HfP2O6 (space group P21)
functional: r²SCAN
magnetic moment: 0.00 μB/atom

C6H11BrN2O (space group P-1, no. 2)
functional: r²SCAN+rVV10
bulk/shear modulus ratio: 2.37
vl: 3.47 km/s
shear sound velocity: 1.80 km/s
average sound velocity: 2.02 km/s
Debye temperature θD: 284 K
κ_min: 0.88 W/mK

Ti2TaSb (space group P4/mmm, no. 123)
functional: HSE06
computed bandgap energy: 0.00 eV

Cu3ZnMnS5 (space group R3m), wavelength: 555, thickness: 200
functional: r²SCAN
smallest principal plasma frequency ħω_p: 0.87 eV
principal plasma energy ratio ħω_p,mid/ħω_p,max: 0.73
photon-energy span of the optically clear window above the lowest-lying plasmon mode: 0.48 eV
R(555 nm): 4 %
plasmonic figure of merit −ε′/ε″ at 555 nm: 0.00
CIELAB lightness: 34

SrY2Zn3 (space group P4/mmm)
functional: r²SCAN
CIELAB lightness L*: 76
a* value: 1
CIELAB b* (+ yellow, − blue): -1
chroma (C*ab): 2

Y2CoRu3 (space group R-3m, no. 166)
functional: r²SCAN
atomic volume: 17.1 Å^3/atom

LaSc4Pd5 (space group P4/mmm, no. 123)
functional: r²SCAN
n(Pd 4d) per atom summed over filled states: 9.3
occupied Pd 4d band centre relative to EF: -3.61 eV

α-BaHf(PO4)2
functional: r²SCAN
electron effective mass along [010]: 0.84 m_0
electron effective mass at 9° from c*: 1.5 m_0
electron m* at 9° relative to the a axis: 5.4 m_0